Computed values

r²SCAN gives Sr2Cu3O4Cl2 [I4/mmm] (absolute temperature 300 K) a frequency ω at which the normalized cumulative κ_L reaches 50% of 63 cm⁻¹ and a frequency ω at which the normalized cumulative κ_L reaches 90% of 283 cm⁻¹.

r²SCAN gives cubic perovskite caesium calcium fluoride [Pm-3m] (absolute temperature 300 K) a frequency ω at which the normalized cumulative κ_L reaches 50% of 183 cm⁻¹ and a frequency ω at which the normalized cumulative κ_L reaches 90% of 278 cm⁻¹.

r2SCAN+rVV10 predicts that LaAlTe3 [C2/m] (at 600 K) has a frequency ω at which the normalized cumulative κ_L reaches 50% of 30 cm⁻¹ and a frequency ω at which the normalized cumulative κ_L reaches 90% of 91 cm⁻¹.

r2SCAN+U gives spinel cobaltosic oxide (absolute temperature 600 K) a frequency ω at which the normalized cumulative κ_L reaches 50% of 108 cm⁻¹ and a frequency ω at which the normalized cumulative κ_L reaches 90% of 281 cm⁻¹.

r²SCAN predicts that KScS2 [R-3m] (absolute temperature 600 K) has a frequency ω at which the normalized cumulative κ_L reaches 50% of 94 cm⁻¹ and a frequency ω at which the normalized cumulative κ_L reaches 90% of 232 cm⁻¹.

r²SCAN predicts that RbScS2 [R-3m] (at 600 K) has a frequency ω at which the normalized cumulative κ_L reaches 50% of 61 cm⁻¹ and a frequency ω at which the normalized cumulative κ_L reaches 90% of 225 cm⁻¹.

r²SCAN predicts that Sc5Ge4 [Pnma] (absolute temperature 600 K) has a frequency ω at which the normalized cumulative κ_L reaches 50% of 61 cm⁻¹ and a frequency ω at which the normalized cumulative κ_L reaches 90% of 138 cm⁻¹.

r2SCAN+rVV10 gives ε-indium(II) selenide [P-6m2] (absolute temperature 300 K) a frequency ω at which the normalized cumulative κ_L reaches 50% of 40 cm⁻¹ and a frequency ω at which the normalized cumulative κ_L reaches 90% of 75 cm⁻¹.

r²SCAN predicts that CaMg3Si4O12 [C2] (absolute temperature 600 K) has a frequency ω at which the normalized cumulative κ_L reaches 50% of 96 cm⁻¹ and a frequency ω at which the normalized cumulative κ_L reaches 90% of 395 cm⁻¹.

r²SCAN gives RhSnSbO6 [P4_2nm] (absolute temperature 300 K) a frequency ω at which the normalized cumulative κ_L reaches 50% of 98 cm⁻¹ and a frequency ω at which the normalized cumulative κ_L reaches 90% of 215 cm⁻¹.

r²SCAN gives BiPdSbO6 [P312] (absolute temperature 300 K) a frequency ω at which the normalized cumulative κ_L reaches 50% of 66 cm⁻¹ and a frequency ω at which the normalized cumulative κ_L reaches 90% of 229 cm⁻¹.

r²SCAN predicts that ScNbSi2O8 [I-4m2] (absolute temperature 300 K) has a frequency ω at which the normalized cumulative κ_L reaches 50% of 115 cm⁻¹ and a frequency ω at which the normalized cumulative κ_L reaches 90% of 283 cm⁻¹.